First-principles data

1. Li4GeCO6 (C2, monoclinic): r2SCAN meta-GGA harmonic average of the effective mass of holes over crystal directions 2.296 mₑ
2. HfNiSi (F-43m), -3% biaxial strain in the (001) plane: GGA-PBE harmonic average of the effective mass of holes over crystal directions 0.590 mₑ, E_strain 29.52 meV/atom, mean biaxial stress (tension positive) -9.820 GPa
3. HgSiO3 (C2/m, monoclinic): GGA-PBE harmonic average of the effective mass of holes over crystal directions 1.411 mₑ
4. ScIn2N3 (P-3m1, trigonal): r2SCAN meta-GGA harmonic average of the effective mass of holes over crystal directions 0.429 mₑ
5. zincblende BAs, (001) biaxial strain, ε = +1.5%: PBE+D4 harmonic average of the effective mass of holes over crystal directions 0.222 mₑ, E_strain 5.700 meV/atom, mean biaxial stress (tension positive) 4.440 GPa
6. Al3P2Sb (I-4m2, tetragonal), (001) biaxial strain, ε = +1.6%: PBE+D3 harmonic average of the effective mass of holes over crystal directions 0.273 mₑ, E_strain 3.949 meV/atom, mean biaxial stress (tension positive) 1.669 GPa
7. GaP, under biaxial strain of +1% in the (001) plane, other dimensions fixed: DFT-LDA harmonic average of the effective mass of holes over crystal directions 0.186 mₑ, E_strain 2.454 meV/atom, mean biaxial stress (tension positive) 1.927 GPa; vs measured: unstrained GaP (F-43m): hole mass 0.5 m_e (298 K)
8. GaBPSb (P3m1, trigonal): GGA-PBEsol harmonic average of the effective mass of holes over crystal directions 0.235 mₑ, Voigt–Reuss–Hill shear modulus 65.49 GPa, isotropic Young's modulus in the Voigt–Reuss–Hill (VRH) scheme 158.8 GPa, elastic constant C11 193.2 GPa, elastic constant C12 48.93 GPa